First-principles data

Ag2CdZrS4 (I-42m), -1.5% biaxial strain in the (100) plane, other dimensions held
functional: HSE06 hybrid DFT
remark: without LO-TO splitting
maximum zone-center phonon frequency (no LO-TO splitting): 374 1/cm

tetragonal Na2BaSrSb2 (P-4m2)
functional: HSE06 hybrid DFT
remark: without LO-TO splitting
maximum zone-center phonon frequency (no LO-TO splitting): 161 1/cm

tetragonal Ti3Mo5 (P4/mmm)
functional: PET-MAD-S 1.6 (machine-learned potential)
remark: without LO-TO splitting
maximum zone-center phonon frequency (no LO-TO splitting): 264 1/cm

triclinic Li2ZnGeTe2Se2 (P1)
functional: r2SCAN meta-GGA
remark: without LO-TO splitting
maximum zone-center phonon frequency (no LO-TO splitting): 357 1/cm

trigonal GaAlAs2 (P3m1)
functional: r2SCAN meta-GGA
remark: without LO-TO splitting
maximum zone-center phonon frequency (no LO-TO splitting): 360 1/cm

Cs2AgAuTe2 (P-6m2), +1% uniaxial strain along [0001]
functional: r2SCAN meta-GGA
remark: without LO-TO splitting
maximum zone-center phonon frequency (no LO-TO splitting): 135 1/cm

CeCrS3 (Pnma)
functional: r2SCAN+U
remark: without LO-TO splitting
maximum zone-center phonon frequency (no LO-TO splitting): 374 1/cm

tetragonal Ca4AuCu (I422), -1% biaxial strain in the (001) plane
functional: r2SCAN meta-GGA
remark: without LO-TO splitting
maximum zone-center phonon frequency (no LO-TO splitting): 201 1/cm

rhombohedral Ca2Rh3Ni (R-3m)
functional: HSE06 hybrid DFT
remark: without LO-TO splitting
maximum zone-center phonon frequency (no LO-TO splitting): 253 1/cm

Sr2CAs2ClBr (Cm), -1.5% uniaxial strain along [010], other dimensions held
functional: DFT (PBEsol)
remark: without LO-TO splitting
maximum zone-center phonon frequency (no LO-TO splitting): 1099 1/cm

orthorhombic La2Au3Zn (Pmm2)
functional: DFT (PBEsol)
remark: without LO-TO splitting
maximum zone-center phonon frequency (no LO-TO splitting): 192 1/cm

tetragonal CdHgZn2S4 (I-42m)
functional: r2SCAN+D3(BJ)
remark: without LO-TO splitting
maximum zone-center phonon frequency (no LO-TO splitting): 320 1/cm